BaRuB2O6 (R-3, no. 148) was studied in r2SCAN, where its energy above hull equals 71 meV/atom, its cohesive energy equals 6.09 eV/atom and its density equals 4.77 g/cm³.

EuNaFr2Br6 (Fm-3m, no. 225) was studied in r²SCAN+rVV10, where its energy above hull equals 0.0 meV/atom, its density equals 5.00 g/cm³ and its formation energy with spin-orbit coupling equals -1.951 eV/atom.

Within r2SCAN, the (100) surface plane of Rh2Mo (Pnma, no. 62) (d_slab = 7.1 Å) is found to have a surface energy of 2.78 J/m².

Sn4SSe2Te (P2/m) was studied in HSE06 (remark: without LO-TO splitting), where its top optical phonon equals 158 cm⁻¹.

TiCr2FeO6 (P1, no. 1) was studied in r²SCAN+U, where its elastic constant (C45) equals -2.8 GPa, its elastic constant (C46) equals -19.8 GPa and its elastic constant (C56) equals -4.5 GPa.

Within r2SCAN, Ta2ThSrO8 (P2, no. 3) is found to have an energy of formation of -3.47 eV per atom.

CoAgS2 (P6_3/mmc, no. 194) was studied in r2SCAN, where its rms displacement along one axis at 0 K (Ag) equals 0.052 Å, its rms displacement along one axis at 0 K (Co) equals 0.036 Å and its rms displacement along one axis at 0 K (S) equals 0.044 Å.

TiNbVSn (F-43m) was studied in r2SCAN, where its spin polarisation at Fermi level equals 54 %.

HfZn2 (P-62m) was studied in r2SCAN, where its states at the Fermi level per eV per atom of its element (Hf 5d) equals 0.40 and its states at the Fermi level per eV per atom of its element (Zn 3d) equals 0.006.

Within HSE06, caesium silver indium chloride double perovskite is found to have an electronic permittivity of 3.28, a refractive index of 1.81, a birefringence of 0.000, a reflectance below the gap of 0.083 and an electronic polarisability of 29.2 Å³ per formula unit.

Within r2SCAN, ZnLaC (C2/m, no. 12) is found to have an energy of formation of -0.34 eV per atom.

Within r2SCAN, beryllium sulphide (R3m, no. 160) is found to have a powder d of 2.07 pm/V, a largest d with pump and harmonic polarised alike of 3.22 pm/V and a Miller ratio of 0.034 pm/V.